NbScMg2N4 [P2/m, no. 10], holes by HSE06 + SOC => Seebeck coefficient at 300 K (doping 1e+18 per cm³) 480 μV/K, Seebeck coefficient at 300 K (doping 1e+19 per cm³) 290 μV/K, Seebeck coefficient at 300 K (doping 1e+20 per cm³) 147 μV/K, Seebeck coefficient at 300 K (doping 1e+21 per cm³) 72 μV/K
AlZnRhIr [F-43m, no. 216] by HSE06 (remark: doubtful: it includes the strain energy of another functional's geometry) => formation energy -0.90 eV/atom
B2PAs [R3m, no. 160], under biaxial strain of +2.4% in the (10-10) plane by evGW@r²SCAN => calculated band gap 1.53 eV
TaSc2BiO8 [Cmmm, no. 65] by r2SCAN => nearest neighbours (Ta–O) 1.97 Å, nearest neighbours (Bi–O) 2.03 Å, nearest neighbours (Sc–O) 2.07 Å
indium gallium zinc oxide (InGaZnO4) [P2/m, no. 10], tin-vacancy pair (SnGa–VZn), long-range-ordered alloy by HSE06 => binding energy (positive if they attract) (Sn_Ga(+1) + v_Zn(-2) → Sn_Ga–v_Zn(-1)) 0.98 eV
InScO3 [R-3, no. 148], zirconium on the scandium site (ZrSc), at the chemical potential limit most favorable to the defect by r²SCAN with HSE06 band edges (remark: further charges may be stable) => formation energy with Fermi level at valence band top (charge +1) -3.19 eV, formation energy with Fermi level at valence band top (charge -1) 6.66 eV
PdCuAc2O6 [P21/c, no. 14] by r²SCAN+U => electrons per atom (filled shells, Cu 3d) 9.1, band centre from the valence band top (filled shells, Cu 3d) -3.68 eV, electrons per atom (filled shells, Pd 4d) 7.9, band centre from the valence band top (filled shells, Pd 4d) -3.52 eV, electrons per atom (filled shells, Ac 6d) 1.1, band centre from the valence band top (filled shells, Ac 6d) -2.78 eV
SrCaMnS3 [Pnma] by r2SCAN => largest spin moment within a sphere 4.00 μB, best other order less best altermagnet -71 meV per magnetic atom
Pt12Fe3W [P4/mmm, no. 123] by r2SCAN => calculated band gap with spin-orbit coupling 0.00 eV
indium(II) telluride-II, neutral indium vacancy (VIn), in the indium-rich limit by r²SCAN+rVV10 => formation energy 0.23 eV
Er2SmNa3Te6 [C2/m, no. 12] by r²SCAN+rVV10 => electron mass (along a) 0.39 m_e, electron mass (along b) 0.40 m_e, electron mass (normal to the ab plane) 0.62 m_e
Ni3Mn [I4/mmm, no. 139] by r2SCAN => magnetisation 1.46 T, spin polarisation at Fermi level -65 %; vs observed: Ni3Mn (L1_2, Pm-3m): saturation magnetisation = 1 T
Au2AgFrS2 [C2/m, no. 12] by r²SCAN+rVV10 => formation energy -0.51 eV/atom
NiCr3O6 [P-1] by r²SCAN+U => density 5.33 g/cm³, energy above competing phases 29 meV/atom
TaSeS [P2/m] by r²SCAN+rVV10 => mean distance from the Ta site to its 6 nearest neighbours 2.530 Å
VLuO3 [Pnma, no. 62] by PBEsol+U => static dielectric constant 18.7
InNaCsI3 [P21/m, no. 11] by r²SCAN+rVV10 => formation energy -1.20 eV/atom
ordered Hf0.25Zr0.75O2 [P1, no. 1], niobium on the hafnium site (NbHf) by r²SCAN with HSE06 band edges => zero phonon line (hole capture at charge 0) 3.81 eV, relaxation energy (hole capture at charge 0) 0.86 eV, mean phonon energy (hole capture at charge 0) 76 meV, lower bound on the Huang Rhys factor (hole capture at charge 0) 11.3, emission peak if radiative (hole capture at charge 0) 2.95 eV
ordered LaNiGe0.5Si0.5 [P-6m2, no. 187] by r2SCAN => resistivity times mean free path along worst axis 30.3 ×10⁻¹⁶ Ω m²
Co2NdB2 [I4/mmm, no. 139] by derived from r²SCAN, and from the RPA on the lowest face (on RPBE's orbitals, with r²SCAN's relaxation) => ratio of shear modulus times atomic spacing to surface energy by the RPA 10.3
PaRbCl5 [C2/c, no. 15] by r²SCAN+rVV10 => mean electron effective mass 31.00 m_e
SrFe4Si6 [I-42m] by r2SCAN => volume 14.5 Å³/atom
Si2HCl5 [P21/c, no. 14] by r²SCAN+D3(BJ) => hole mass (harmonic mean over directions) 2.899 m_e
SiGeO4 [P1] by LDA => calculated smallest direct gap 4.429 eV
InHf4N3 [P-6m2], spin-orbit: if heavy by the bands' velocities (r²SCAN, with PBEsol's spin-orbit correction) => plasma energy in r2SCAN, with any correction for spin-orbit coupling 2.00 eV
FeNa6Br6Cl2 [Fm-3m, no. 225] by r²SCAN+U+rVV10 => energy above hull 14 meV/atom, density 3.24 g/cm³
Bi4Au3Y3 [I-43d, no. 220], yttrium vacancy (VY) by r²SCAN+rVV10 with HSE06 band edges (remark: further charges may be stable) => unpaired electrons (charge 0) 1, unpaired electrons (charge -1) 0.00, unpaired electrons (charge -3) 0.00
Ru4FeSi [P-6m2, no. 187], double counting: fixed, kelvin: 600 by r²SCAN+DMFT at 600 K with a fixed double counting => magnetic ions' share of the states at the poorer edge of the gap by DMFT, taken as 0 if there is no gap or a wide band sets it 0.00 %
InP/In0.5625Ga0.4375As0.9375P0.0625 heterostructure (substrate: InP(001)) by HSE06 + SOC => electron barrier from the first layer into the second -0.310 eV, hole barrier from the first layer into the second -0.415 eV, calculated first layer's gap 1.384 eV, calculated second layer's gap 0.659 eV
NpGeI6 [C2/m] by HSE06 => calculated least direct gap 1.57 eV
SnHgNa2Cl6 [R3, no. 146] by r2SCAN (remark: without LO-TO splitting) => highest zone-center phonon frequency 233 cm-1
Sc3Mg2Al [P4/mmm] by r2SCAN => permittivity at 633 nm (ε1) -3.8, permittivity at 633 nm (ε2) 19